Computed values

B2 Fe1 Pd1 (#38) / PBE (remark: another spin order may be lower) / magnetic moment per formula unit 1.46 μB
Ge1 Li1 Mn2 (#123) / r2SCAN / magnetic moment per formula unit 0.00 μB
As1 Mn1 Nd1 O1 (#129) / r2SCAN (remark: 4f moments left out) / magnetic moment per formula unit 0.00 μB
In1 Na2 Pd3 (#166) / r2SCAN / magnetic moment per formula unit 0.00 μB
Be2 Ge2 P3 Sb1 (#5) / r2SCAN / magnetic moment per formula unit 0.00 μB
Co3 Ni1 Pd1 Pt1 (#25) / revPBE (remark: another spin order may be lower) / magnetic moment per formula unit 6.95 μB
Mn8 Ru3 Ta1 (#156) / r2SCAN / magnetic moment per formula unit 0.00 μB
Mg1 N2 W1 (#11) / r2SCAN / magnetic moment per formula unit 0.00 μB
Ni1 O6 Rh1 Sr3 (#167) / r2SCAN (remark: the magnetic order is undecided) / magnetic moment per formula unit 1.00 μB
KScO2 (R-3m) / r2SCAN+rVV10 / magnetic moment per formula unit 0.00 μB
Sc2CoZn (Cmcm) / r2SCAN / magnetic moment per formula unit 0.5 μB
Br6 Mg2 Ni1 (#12) / rVV10 (remark: other calculations of this phase find no net moment) / magnetic moment per formula unit 2.00 μB
Ti2Pt2AlSb (I-42d) / r2SCAN / magnetic moment per formula unit 0.00 μB
Ge1 Pa1 Sb1 (#129) / r2SCAN / magnetic moment per formula unit 0.00 μB
As1 Pt5 Tl1 (#123) / r2SCAN / magnetic moment per formula unit 0.00 μB
Al2 Re2 Si1 Zn1 (#99) / r2SCAN / magnetic moment per formula unit 0.00 μB
In2 Mn1 Ni1 O6 (#14) / r2SCAN+rVV10 (remark: the magnetic order is undecided) / magnetic moment per formula unit 0.00 μB
Fe1 In3 Na4 O8 (#166) / r2SCAN+U / magnetic moment per formula unit 0.00 μB
LiZn2ReN4 (Pmn21) / PBE / magnetic moment per formula unit 0.00 μB
Cu2CoSnS4 (I-42m) / r2SCAN+D3 (remark: in its own antiferromagnetic order) / magnetic moment per formula unit 0.00 μB
Be1 Ca1 I4 (#31) / r2SCAN+rVV10 / magnetic moment per formula unit 0.00 μB
Ba1 Cl3 Cs1 (#140) / r2SCAN0 / magnetic moment per formula unit 0.00 μB
Mo1 N2 Na1 (#194) / PBE / magnetic moment per formula unit 0.00 μB
Tl3GdP2S8 (P21) / r2SCAN+rVV10 / magnetic moment per formula unit 7.0 μB